DFT results

crystal; symmetry; functional; remark; result
strontium pyroniobate; C2/m; HSE; -; "unit-cell volume 391.0 Å³; number of formula units Z 2"
YMg₁₄Ga; Amm2; r²SCAN; -; "unit-cell volume 726.7 Å³; number of formula units Z 2"
copper(II) metavanadate; C2/m; CHGNet 0.3.0 (machine-learned potential); -; unit cell volume (18 atoms) 228.5 Å³
Mn₅Co₆Ga; Cmmm; HSE; doubtful: the cell isn't fully relaxed; "conventional cell volume 319.3 Å³; number of atoms in the cell 24"
Sc₂Mg₂AuCd₃; P4̄m2; r²SCAN; -; "unit cell volume (8 atoms) 160.8 Å³; volume per atom 20.10 Å³"
Mo₃Ru₂Ni; P6̄m2; HSE; -; conventional cell volume (6 atoms) 83.23 Å³
Zn₂Si; Fm3̄m; GGA-PBEsol; -; unit-cell volume (Z = 4) 196.7 Å³
Co₃SiGe; Cm; r²SCAN; -; "unit cell volume 118.7 Å³; number of formula units Z 2; volume per atom 11.87 Å³"
RbSr₂USe₅; Immm; r2SCAN+rVV10; -; cell volume V (18 atoms) 600.3 Å³
ordered Cs₂Hg₁.₅Cd₁.₅Te₃S; C2; r²SCAN; -; unit cell volume (36 atoms) 1356 Å³
SrTiC; Pmmn; r²SCAN; -; "unit cell volume 139.9 Å³; number of atoms in the cell 6"
Hf₄Si₂CN; P3̄m1; optB88-vdW; -; "volume of the unit cell (Z = 1) 122.1 Å³; volume per atom 15.27 Å³"
Pb₆HgTe₇; I4/mmm; GGA-PBEsol; -; "volume of the conventional unit cell 912.4 Å³; number of formula units Z 2"
BaYAgSe₃; Cmcm; WC; -; "unit-cell volume (Z = 4) 628.0 Å³; volume per atom 26.17 Å³"
Nb₃TiC₂Ge₂; P3m1; r2SCAN+SOC; -; unit cell volume (8 atoms) 112.8 Å³
RbMnVCl₆; P312; GGA-PBEsol; -; "cell volume 251.5 Å³; number of atoms in the cell 9"
SrNbNO2; P4mm; GGA-PBEsol; -; unit cell volume (Z = 1) 67.98 Å³
SiO2; Ima2; GGA-PBEsol; -; conventional cell volume (24 atoms) 436.7 Å³
Cu₃CdTi₄O₁₂; Im3̄; r2SCAN+D3; -; "unit cell volume 399.2 Å³; number of formula units Z 2"
W₃In; Pm3̄n; r²SCAN; -; "unit-cell volume (Z = 2) 133.1 Å³; volume per atom 16.63 Å³"
GaAl₃N₃P; Cm; DFT-LDA; -; "conventional cell volume 200.6 Å³; number of formula units Z 2"
CrRuTcO₃F₆; P3c1; r2SCAN+U; -; "unit cell volume (24 atoms) 289.0 Å³; volume per atom 12.04 Å³"
half-Heusler TaFeSb; -; MACE-MPA-0 (machine-learned potential); -; "volume of the conventional unit cell 206.0 Å³; number of atoms in the cell 12"
CoAu5; Cmmm; PET-OMat-S (machine-learned potential); not the ground state; "conventional cell volume 204.1 Å³; number of formula units Z 2"